Computed values

Task: estimate the DFT-r2SCAN result for B₂CrMo₂ (P4/mbm).
Answer: shear modulus G 200 GPa, Young's modulus 488 GPa, Poisson ratio (ν) 0.22, calculated density 8.35 g/cc, bulk modulus 291 GPa and universal elastic anisotropy index 0.07